L12 TiCo3 in Pm-3m by PBE -> conventional cell volume (4 atoms) 46.73 Å³
TiO2 in P42/nmc by AM05 -> volume of the conventional unit cell 58.36 Å³, number of formula units Z 2
Pt3PdCoNiGe6 in Pm by PBEsol -> unit cell volume (12 atoms) 175.8 Å³
MnFeCo6 in P4/mmm by MACE-MPA-0 (machine-learned potential) -> cell volume V (8 atoms) 90.06 Å³
C-type Lu2O3 by r²SCAN -> volume of the conventional unit cell 1111 Å³, number of atoms in the cell 80
WCr5 in P-1 by HISS+SOC -> unit cell volume (Z = 1) 72.24 Å³
AlN in F-43m by PBE+D3 -> volume of the unit cell 83.75 Å³, number of formula units Z 4
Sc2ZrTaN5 in P-1 by r²SCAN -> conventional cell volume 410.4 Å³, number of atoms in the cell 36
Hg2CdZnS4 in I-42m by r²SCAN -> unit cell volume (16 atoms) 384.6 Å³, volume per atom 24.04 Å³
Sr2MgIn2N4 in C2/m by r²SCAN -> cell volume (Z = 16) 2343 Å³
Ge5Sn in I-4m2 by CHGNet 0.3.0 (machine-learned potential) (remark: doubtful: it relaxed to a cell whose proportions differ from the given one's by over 8%) -> unit cell volume (Z = 2) 311.0 Å³
Hf3B2N in P-3m1 by r²SCAN -> unit cell volume (Z = 1) 78.64 Å³
Rh2NiAg3 in C2/m by HSE06 -> unit-cell volume 184.8 Å³, number of atoms in the cell 12, volume per atom 15.40 Å³
Te-I by PBE -> cell volume 103.4 Å³, number of atoms in the cell 3, volume per atom 34.47 Å³
SnC7Si4 in P1 by GFN1-xTB (tight binding) -> cell volume V 156.4 Å³, number of atoms in the cell 12
CuMg2InSe4 in Pmn21 by HSE06 -> unit cell volume 411.2 Å³, number of formula units Z 2